| Crystal | Symmetry | System | Method | Remark | Result |
|---|---|---|---|---|---|
| Ca3AsCl3 | Pm-3m | S on Cl's site | r2SCAN+rVV10 with HSE06 band edges | further charges may be stable | transition level above valence band (0/-1) 0.40 eV; transition level below conduction band (0/-1) 2.33 eV |
| Y5Ge6 | Cmcm | - | r2SCAN+rVV10 | - | density 6.01 g/cm³; energy above competing phases 14 meV/atom; cohesive energy 5.12 eV/atom; states at Fermi level 0.42 per eV per atom |
| HfNi5B2 | Immm | - | DFT-r2SCAN | - | states at Fermi level with spin-orbit coupling 0.39 per eV per atom; cohesive energy with spin-orbit coupling 5.61 eV/atom |
| Co₀.₈Si₀.₀₉B₀.₁₁ amorphous alloy | - | - | DFT-r2SCAN | a learned potential made the glass; some cells are partly ordered | density 8.20 g/cm³ |
| PbU₂S₅ | P2₁/c | - | DFT-r2SCAN | - | formation energy -1.5 eV/atom |
| Li4WO5 | P-1 | W vacancy | r2SCAN with HSE06 band edges | - | unpaired electrons (charge +1) 1; unpaired electrons (charge 0) 0.00; unpaired electrons (charge -1) 1; unpaired electrons (charge -2) 0.00; unpaired electrons (charge -4) 2 |
| double perovskite Sr₂YbSbO₆ | - | - | DFT-r2SCAN | - | calculated band gap 0.9 eV |
| Pm-3m TiIr3(111) on P6/mmm ZrB2(0001) | - | - | r2SCAN+rVV10 | - | work of separation 5.87 J/m²; shortest distance across 2.22 Å; contact potential -1.10 eV |
| crystalline Rh on amorphous Al2O3 with 4.5 O/nm² between them | - | - | DFT-r2SCAN | a learned potential made the glass | work function of the parted electrode 5.926 eV; unrelaxed work of separation 1.633 J/m² |
| Ca₃GaN₃ | P6₃/m | positive charge carriers (holes) | HSE06 + spin-orbit coupling | - | highest power factor over relaxation time (300 K) 17 ×10¹⁰ W/(m K² s); highest power factor over relaxation time (600 K) 31 ×10¹⁰ W/(m K² s); highest power factor over relaxation time (900 K) 40 ×10¹⁰ W/(m K² s) |
| Zr₃Rh₂Zn | P4/mmm | - | DFT-r2SCAN | - | permittivity at 633 nm (ε1) -7.1; permittivity at 633 nm (ε2) 20 |
| In₃GaPSb₃ | Pm | - | PET-MAD-S 1.6 (machine-learned potential) | without LO-TO splitting | highest zone-center phonon 313 cm-1 |
| CdSe | P3121 | - | AM05 | - | density of states within about 0.2 eV of the Fermi level 0.013 states/eV per atom |
| CaCuTeF | P4/nmm | - | PBEsol+SOC | - | lowest optical phonon at the zone centre (negative if imaginary) 40.88 cm⁻¹ |
| amorphous BeHfO3 on 4H-SiC | - | - | r2SCAN with hybrid band edges | a learned potential made the glass; this method failed a lab check: barrier for electrons | electron barrier 1.177 eV |
| α-Sb₅O₇I | - | - | r2SCAN+rVV10 | - | electron effective mass 1.40 m_e |
| Na₆WO₆ | R-3 | - | DFT-r2SCAN | - | electron effective mass 1.10 m_e |
| C₂₂H₂₆CdN₄O₆ | C2 | - | DFT-HSE06 | - | calculated least direct gap 5.27 eV; calculated band gap with spin-orbit coupling 5.22 eV |
| U₂Fe₃Ge | P6₃/mmc | - | BEEF-vdW | doubtful: a missing or small moment may come from starting with too little spin, or none | density of states within about 0.4 eV of the Fermi level 1.683 states/eV per atom |
| NaNp₂Cl₈ | C2/m | - | r2SCAN+U | - | magnetisation 0.25 T |
| ScHf₂Si₂ | P4/mbm | - | DFT-PBEsol | without LO-TO splitting | highest zone-center phonon 406 cm-1 |
| AgMn4O8 | I4/m | (100) surface, ending in half a plane of Ag over O | DFT-r2SCAN | - | moment within spheres of topmost atoms (Mn) 3.15 μB |
| RbNa₂BO₃ | Pmmn | Bᵢ | DFT-HSE06 | further charges may be stable | transition level above valence band (0/-1) 4.64 eV; transition level below conduction band (0/-1) 0.21 eV |
| La₄GeS₃ | R-3m | - | r2SCAN+rVV10 | - | wavelength (dip in reflectance) 660 nm; reflectance (dip in reflectance) 23 % |